Formula & Symmetry & Functional & Hyperbolic bandwidth [eV] & Average interband ε₂ between 800 and 2500 nm \\
\hline
tetragonal Sn$_{8}$AgCa$_{2}$ & P4/mmm & r²SCAN & 0.00 & 77 \\
V5P2N & Pbam & r²SCAN & 0.00 & 60 \\
monoclinic Hg$_{4}$Br & C2/m & r2SCAN+rVV10 & 0.09 & 6.3 \\
tetragonal RhLi$_{4}$H$_{4}$ & I4/m & r²SCAN & 0.70 & 6.2 \\
orthorhombic Ga$_{5}$Ag & Cmmm & r²SCAN & 0.00 & 77 \\
Sc4MgPd2Zn & R-3m & r²SCAN & 0.00 & 28 \\
tetragonal InPdBaSi$_{2}$ & I4mm & r²SCAN & 0.00 & 55 \\
tetragonal RuNi$_{2}$V & P4/mmm & r²SCAN & 0.00 & 72 \\
tetragonal AlPd$_{5}$Mg$_{4}$ & P4/mmm & r²SCAN & 0.00 & 25 \\
orthorhombic CuNiHf & Cmcm & r²SCAN & 0.00 & 37 \\
orthorhombic ZnCu$_{3}$ & Imm2 & r²SCAN & 0.00 & 25 \\
orthorhombic La$_{4}$P$_{3}$F & Cmmm & r2SCAN+rVV10 & 0.00 & 8.2 \\
rhombohedral Ga$_{12}$Pt$_{6}$Ba & R$\bar{3}$m & r²SCAN & 0.00 & 42 \\
monoclinic TaTiS$_{4}$ & C2/m & r2SCAN+rVV10 & 0.39 & 5.5 \\
monoclinic Ga$_{4}$Au$_{7}$Y$_{3}$ & C2/m & r²SCAN & 0.00 & 43 \\
In2SnBi & Pmmn & r2SCAN+rVV10 & 0.00 & 69 \\
Ho5Au2Sb & I4/mcm & r²SCAN & 0.00 & 35 \\
Pd2InBi & P4/mmm & r²SCAN & 0.00 & 26 \\
LaOTeS2 & P4/nmm & r²SCAN & 2.43 & 3.3 \\
monoclinic Sc$_{3}$CS$_{2}$ & C2/m & r²SCAN & 0.14 & 1.3 \\
Pt3Zn8 & C2/m & r²SCAN & 0.00 & 38 \\
Li3Cu2Ge2 & R-3m & r²SCAN & 0.00 & 29 \\
CrNi4Cu & P4/mmm & r²SCAN & 0.00 & 62 \\
orthorhombic Ti$_{6}$AsN$_{4}$ & Cmcm & r²SCAN & 0.00 & 49 \\